Calculated properties

We ran band alignment (HSE06, as a correction to r2SCAN+rVV10) on the (010) GaTeCl surface [Pnnm] (against: Si) and found that its CBO vs Si (HSE06, most stable facet) is 0.33 eV, its VBO relative to Si (HSE06, lowest-energy facet, positive for a VBM below that of Si) is 1.56 eV and its lower of the electron and hole barrier heights from silicon calculated with HSE06 is 0.33 eV.